Within CHGNet 0.3.0 (machine-learned potential), calcium cobalt niobium oxide (Ca₃CoNb₂O₉) [P3̄m1, No. 164] is found to have a cell volume V (Z = 1) of 193.1 Å³.

cobalt nickel silicide (CoNi₂Si₃) [P2₁/m, No. 11] was studied in PBEsol, where its volume of the conventional unit cell (Z = 2) equals 134.2 Å³.

AlB2-type TiB₂ was studied in SCAN, where its volume of the unit cell (Z = 1) equals 25.50 Å³ and its volume per atom equals 8.500 Å³.

zinc-blende SnC was studied in PBE, where its cell volume V equals 131.1 Å³ and its number of formula units Z equals 4.

Within PBEsol, M'-YTaO₄ [P2/c, No. 13] is found to have a unit cell volume of 145.0 Å³ and a number of atoms in the cell of 12.

intermetallic Sr₂Zn₆Sn₃ [P6̄2m, No. 189] was studied in r2SCAN, where its unit cell volume equals 252.9 Å³ and its number of atoms in the cell equals 11.

Within PBEsol, ZnPbSe2 [R-3m] is found to have a unit cell volume (hexagonal axes) of 275.7 Å³, a number of formula units Z of 3 and a volume per atom of 22.98 Å³.

Within r2SCAN, WB6 [P63/mmc] is found to have a unit cell volume (Z = 6) of 332.2 Å³.

sodium silver fluoride (NaAg₃F₄) [Pm3̄m, No. 221] was studied in PBEsol, where its unit cell volume equals 114.9 Å³ and its number of atoms in the cell equals 8.

Within r2SCAN+rVV10, lanthanum copper telluride (La₂CuTe) [Cmcm, No. 63] is found to have a cell volume V of 466.7 Å³, a number of formula units Z of 4 and a volume per atom of 29.17 Å³.

vanadium molybdenum chromium oxide (VMo₂CrO₆) [R3, No. 146] was studied in PBEsol, where its unit cell volume (hexagonal axes) equals 288.7 Å³ and its number of formula units Z equals 3.

Within LDA, Al2SeS [P-3m1] is found to have a unit-cell volume of 179.0 Å³, a number of formula units Z of 2 and a volume per atom of 22.38 Å³.

Within PBEsol, Cd₃AsCl₃ [Pm, No. 6] is found to have a cell volume of 219.8 Å³ and a number of atoms in the cell of 7.

CsAu2As [Pnma] was studied in r2SCAN, where its volume of the conventional unit cell (16 atoms) equals 594.9 Å³ and its volume per atom equals 37.18 Å³.

lead tin sulfide (Pb₄Sn₃S₇) [R3m, No. 160] was studied in SevenNet-0 (machine-learned potential), where its unit cell volume (hexagonal axes, Z = 3) equals 1100 Å³.

intermetallic RhCu₂Ag₂ [C2/m, No. 12] was studied in PBEsol, where its conventional cell volume equals 139.8 Å³, its number of atoms in the cell equals 10 and its volume per atom equals 13.98 Å³.